r²SCAN predicts that orthorhombic Ti<sub>2</sub>MnSi<sub>2</sub> (Immm, #71) has a plasma frequency ω<sub>p</sub> of 2.08 eV, a Fermi-surface rms average of v<sub>F</sub> of 2.91 ×10⁵ m/s, a bulk resistivity × electron mean free path of 35.0 ×10⁻¹⁶ Ω m², a smallest principal plasma frequency of 1.76 eV, a Drude plasma energy (maximum over directions) of 2.35 eV and a resistivity scaling figure of merit ρλ for the best axis of 25.7 ×10⁻¹⁶ Ω m².

r²SCAN+rVV10 predicts that rhombohedral LaCuO<sub>3</sub>(01-12) covered by tetragonal In(110) has a work of separation of 3.48 J m⁻², a shortest interatomic distance across the interface of 2.09 Å and a ΔΦ (In relative to LaCuO<sub>3</sub>) of -2.27 eV.

r²SCAN gives cubic AgSi<sub>23</sub> (Pm-3n, #223) a formation energy of 0.14 eV per atom.

r²SCAN+rVV10 gives orthorhombic molybdenum difluoride dioxide (Cmcm, #63) a theoretical band gap E<sub>g</sub> of 3.35 eV.